Cd5Se4Te (R3m) by PBEsol → volume of the unit cell (hexagonal axes) 881.3 Å³, number of formula units Z 3, volume per atom 29.38 Å³
ordered InAs0.8Sb0.2 (Imm2) by PBEsol → volume of the unit cell 587.8 Å³, number of atoms in the cell 20, volume per atom 29.39 Å³
SnPtS4 (P2/m) by PBE+D3(BJ) → volume of the unit cell (Z = 1) 120.2 Å³, volume per atom 20.03 Å³
LaRh2Al5 (Immm) by r²SCAN → volume of the unit cell 292.3 Å³, number of formula units Z 2
Sc5AgAu4 (P4/mmm) by r²SCAN → volume of the unit cell (Z = 1) 195.6 Å³
perovskite potassium nickel trifluoride by PBE → volume of the unit cell 66.90 Å³, number of atoms in the cell 5
NaCl-type thulium nitride by PBE → volume of the unit cell 111.3 Å³, number of formula units Z 4, volume per atom 13.91 Å³
In4N3P (Cm) by N12 → volume of the unit cell 280.7 Å³, number of atoms in the cell 16, volume per atom 17.55 Å³
TlCu7O4 (P2/m) by PBEsol → volume of the unit cell (12 atoms) 169.4 Å³, volume per atom 14.12 Å³
Y5In2O2 (Imma) by r²SCAN → volume of the unit cell 852.1 Å³, number of atoms in the cell 36
Be2Zn7As6 (P-1) by r²SCAN → volume of the unit cell (30 atoms) 568.8 Å³
Ca2MoTeO8 (P2) by r²SCAN → volume of the unit cell 154.7 Å³, number of formula units Z 1
ZnRuGa (Pmmm) by r²SCAN → volume of the unit cell 49.93 Å³, number of atoms in the cell 3
hexagonal tungsten(VI) oxide (P6/mmm) by PBE → volume of the unit cell (12 atoms) 183.0 Å³
CsCl-type AlRu by PET-MAD-S 1.6 (machine-learned potential) → volume of the unit cell 26.48 Å³, number of formula units Z 1, volume per atom 13.24 Å³
AuGaS2 (I-42d) by PET-OMat-S+D3(BJ) (machine-learned potential) → volume of the unit cell (Z = 4) 336.3 Å³, volume per atom 21.02 Å³